LaTc$_2$P$_2$ (space group I4/mmm, No. 139) by r2SCAN, from the Fermi surface => average Drude plasma frequency 4.13 eV
Li2HfI6 (space group R3) by r2SCAN+rVV10 => ΔH$_f$ -1.17 eV/atom
RbPbF$_3$ (rubidium lead trifluoride) (space group Pna2$_1$, No. 33) by r2SCAN meta-GGA => theoretical density 5.67 g/cm3, energy of cohesion 3.93 eV/atom
CdMn3S4 (space group Cmmm) by r2SCAN meta-GGA => theoretical density 4.64 g/cm3, energy above the convex hull of competing phases 77 meV/atom, energy of cohesion 3.79 eV/atom
BaMgS$_4$ (space group P2$_1$/c, No. 14) by r2SCAN meta-GGA => magnetic moment per atom 0.00 μ_B/atom
InPb$_3$ (space group Pm$\bar{3}$m, No. 221), (110) facet by r2SCAN+rVV10 => vacuum work function 3.85 eV
TaVN (space group P4/nmm, No. 129) by r2SCAN meta-GGA => ρ(300 K) 14.6 μΩ·cm
ZrNb$_3$B$_5$ (space group Cmcm, No. 63) by DFT (PBE) => magnetic moment per atom 0.00 μ_B/atom
GeO (germanous oxide) (space group Cmce, No. 64) by DFT-LDA => CBM effective mass 0.38 mₑ
NaTlO$_2$ (space group R$\bar{3}$m, No. 166), -2% biaxial strain in the (0001) plane by DFT (PBEsol) => lowest zone-centre optic mode frequency (negative when imaginary) 137.9 cm^-1, directionally averaged lattice thermal conductivity κ$_L$ at 300 K 6.423 W m⁻¹ K⁻¹, κ$_L$ (⊥ c, 300 K) 7.444 W m⁻¹ K⁻¹, c-axis phonon thermal conductivity κ$_{ph}$ at T = 300 K 4.383 W m⁻¹ K⁻¹, κ$_l$,avg (300 K, no isotope scattering) 6.433 W m⁻¹ K⁻¹
O3-NaRhO$_2$, -4.5% biaxial strain in the (0001) plane, other dimensions held by revPBE => directionally averaged hole effective mass (harmonic mean) 3.064 mₑ, total energy per atom referenced to zero strain 52.07 meV/atom, mean biaxial stress (tension positive) -17.27 GPa
LiPmCu$_2$As$_2$ (space group P$\bar{3}$m1, No. 164) by r2SCAN meta-GGA => theoretical density 7.02 g/cm3, energy above the convex hull of competing phases -20 meV/atom, total DOS at the Fermi energy 0.06 per eV per atom
FeCoAl (space group P$\bar{3}$m1, No. 164) by r2SCAN meta-GGA => theoretical density 6.86 g/cm3, energy of cohesion 4.60 eV/atom
NaNbTe2 (space group P63/mmc, hexagonal) by r2SCAN meta-GGA => theoretical density 6.05 g/cm3, energy above the convex hull of competing phases 6 meV/atom, energy of cohesion 3.78 eV/atom
Mn$_3$(BO$_3$)$_2$ (manganese orthoborate) (space group Pnnm, No. 58) by r2SCAN+U => ΔH$_f$ -2.36 eV/atom
CoFe8Ga3O16 (space group P1) by r2SCAN+U => magnetic moment per atom 0.00 μ_B/atom
Ba2Ca3Bi3O12 (space group P-62m) by r2SCAN meta-GGA => theoretical density 6.61 g/cm3, energy of cohesion 4.72 eV/atom, total DOS at the Fermi energy 0.147 per eV per atom
B$_2$AsSb (space group P$\bar{4}$m2, No. 115), at 12 GPa by DFT (PBEsol) => lowest zone-centre optic mode frequency (negative when imaginary) 150.0 cm^-1, directionally averaged lattice thermal conductivity κ$_L$ at 300 K 342.4 W m⁻¹ K⁻¹, κ$_L$ (⊥ c, 300 K) 388.9 W m⁻¹ K⁻¹, c-axis phonon thermal conductivity κ$_{ph}$ at T = 300 K 249.5 W m⁻¹ K⁻¹, κ$_l$,avg (300 K, no isotope scattering) 416.4 W m⁻¹ K⁻¹
Al$_3$P$_2$Sb (space group I$\bar{4}$m2, No. 119), +1.6% biaxial strain in the (001) plane by DFT (PBEsol) => directionally averaged hole effective mass (harmonic mean) 0.269 mₑ, total energy per atom referenced to zero strain 3.742 meV/atom, mean biaxial stress (tension positive) 1.620 GPa
Li$_{13}$Mg$_2$Si$_3$ (space group P6/mmm, No. 191) by DFT (PBE) => theoretical density 1.30 g/cm3, energy above the convex hull of competing phases 26 meV/atom, energy of cohesion 2.28 eV/atom, total DOS at the Fermi energy 0.22 per eV per atom
Mg$_2$Pt (space group Fddd, No. 70) by r2SCAN meta-GGA => magnetic moment per atom 0.00 μ_B/atom
PbHgS2 (space group R3m), neutral Hg-on-Pb antisite, 28-atom cell by mBJ => calculated largest gap near E$_F$ 1.649 eV, calculated highest occupied to lowest unoccupied eigenvalue gap 1.649 eV
ScMo$_6$S$_8$ (space group R$\bar{3}$, No. 148) by r2SCAN meta-GGA => theoretical density 5.47 g/cm3, energy above the convex hull of competing phases 29 meV/atom, energy of cohesion 5.08 eV/atom, total DOS at the Fermi energy 0.32 per eV per atom
Mg(BF$_4$)I (space group P4$_2$/ncm, No. 138) by r2SCAN meta-GGA => atomic volume 17.3 Å3/atom
Li$_2$CrO$_3$ (space group Cmc2$_1$, No. 36) by r2SCAN+U => calculated minimum direct energy gap 1.51 eV
BaNb$_2$O$_5$ (space group Pmma, No. 51) by r2SCAN meta-GGA => magnetic moment per atom 0.00 μ_B/atom
Na3As-type trisodium antimonide by PET-OMAD-S (machine-learned potential) => ΔH$_f$ -0.43 eV/atom [experiment: formation enthalpy = -219.5 kJ/mol (298 K)]
NaScCu$_2$P$_2$ (space group P$\bar{3}$m1, No. 164) by r2SCAN meta-GGA => atomic volume 16.9 Å3/atom
Ca2ScNbO6 (space group P4/mmm) by BLYP => ΔH$_f$ -3.24 eV/atom
LiNi$_3$AlO$_5$ (space group Cm, No. 8) by r2SCAN meta-GGA => theoretical density 5.57 g/cm3, energy above the convex hull of competing phases 35 meV/atom, energy of cohesion 5.19 eV/atom
GdRhAl$_4$Si$_2$ (space group P4/mmm, No. 123) by r2SCAN meta-GGA (remark: the magnetic order is undecided) => magnetic moment per atom 0.88 μ_B/atom
NaCl-type stannous selenide by optB86b-vdW => theoretical density 6.04 g/cm3, energy above the convex hull of competing phases -86 meV/atom, total DOS at the Fermi energy 0.02 per eV per atom [experiment: SnSe (Pnma): density = 6.179 g/cm³ (273 K)]